In2Ga5P2As5 (No. 1), Ge at the In position (next to 4 As), 1 out of 4; HSE06; computed widest gap near the Fermi level 0.946 eV; computed gap between filled and empty levels 0.000 eV
SrPt4As6 (No. 15); HSE06; computed widest gap near the Fermi level 0.434 eV; computed gap between filled and empty levels 0.434 eV
antifluorite Mg2Ge, Zr at the Mg position, 1 out of 16; HSE06 (remark: doubtful: the moment doesn't fit the electron count, so bands are partly filled on this k-mesh); computed widest gap near the Fermi level 0.489 eV; computed gap between filled and empty levels 0.000 eV; net spin moment of the cell 1.25 μB; largest spin moment on one atom 0.468 μB [experiment: undoped Mg2Ge (Fm-3m): band gap = 0.55 eV (polycrystal, thermal gap, extrapolated to 0 K)]
Ag2AlBO4 (No. 82), In at the Al position, 1 out of 4; DD-RSH-CAM; computed widest gap near the Fermi level 3.422 eV; computed gap between filled and empty levels 3.422 eV
Ga5AlAs5Sb (No. 6), Pb at the Al position, 1 out of 4; r2SCAN; computed widest gap near the Fermi level 0.308 eV; computed gap between filled and empty levels 0.000 eV
In8P5As3 (No. 156), neutral vacancy on the As sublattice (site 2 of 3), calculated in a cell of 48 atoms; HSE06 (remark: doubtful); computed widest gap near the Fermi level 0.293 eV; net spin moment of the cell 0.989 μB
K2PbZrTe4 (No. 10), Ti at the Zr position, 1 out of 4; r²SCAN+rVV10; computed widest gap near the Fermi level 0.207 eV; computed gap between filled and empty levels 0.207 eV
AgBiSBr2 (No. 63), neutral Bi-on-Ag antisite, calculated in a cell of 30 atoms; HSE06+D3(BJ); computed widest gap near the Fermi level 1.055 eV; computed gap between filled and empty levels 0.000 eV